When cubic Ba2InTeO6 (Fm-3m, No. 225) is calculated with r²SCAN, the unit cell volume is 594.4 Å³ and the number of atoms in the cell is 40.
We ran GGA-PBEsol on rhombohedral TaMoCN (R-3m, No. 166) and found that its unit cell volume (hexagonal axes) is 253.4 Å³, its number of atoms in the cell is 24 and its volume per atom is 10.56 Å³.
When orthorhombic Pd3SnGe2 (Pnma, No. 62) is calculated with r²SCAN, the unit cell volume (24 atoms) is 414.0 Å³ and the volume per atom is 17.25 Å³.
When tetragonal Ba2MgF6 (I4/mmm, No. 139) is calculated with GGA-PBEsol, the unit cell volume is 261.7 Å³, the number of atoms in the cell is 18 and the volume per atom is 14.54 Å³.
When chalcopyrite CuAlSe2 is calculated with DFT-LDA, the unit cell volume is 330.4 Å³, the number of atoms in the cell is 16 and the volume per atom is 20.65 Å³.
We ran GGA-PBEsol on cubic Cr3ZnN (Pm-3m, No. 221) and found that its cell volume is 53.58 Å³ and its number of atoms in the cell is 5.
When cubic LiNbOsSn (F-43m, No. 216) is calculated with GGA-PBEsol, the unit cell volume (16 atoms) is 249.2 Å³ and the volume per atom is 15.57 Å³.
We ran r²SCAN on orthorhombic CaLa7Zn2 (Amm2, No. 38) and found that its volume of the unit cell (20 atoms) is 671.3 Å³.
We ran r2SCAN+U on monoclinic NiMn(AsO4)F (C2/c, No. 15) and found that its unit cell volume (32 atoms) is 401.6 Å³ and its volume per atom is 12.55 Å³.
When TiMoHf2 (Fm-3m) is calculated with revPBE (remark: doubtful), the cell volume is 308.5 Å³, the number of atoms in the cell is 16 and the volume per atom is 19.28 Å³.
We ran r²SCAN on monoclinic Ba2In2Sb3 (C2/m, No. 12) and found that its unit cell volume (28 atoms) is 1018 Å³.
We ran GGA-PBE on tetragonal Al2MoO6 (P4_2/mnm, No. 136) and found that its cell volume is 177.6 Å³ and its number of atoms in the cell is 18.